First-principles data

crystal	symmetry	functional	result
Ca-Zn-Al compound Ca2ZnAl7	P-4m2	r2SCAN meta-GGA	first-neighbor distance r(Al–Al) 2.55 angstrom; distance between the nearest zinc and aluminum atoms 2.61 angstrom; distance between the nearest calcium and aluminum atoms 3.27 angstrom
Ca-Sc-Pt compound Ca3ScPt4	P4/mmm	r2SCAN meta-GGA	distance between the nearest scandium and platinum atoms 2.81 angstrom; distance between the nearest calcium and platinum atoms 2.96 angstrom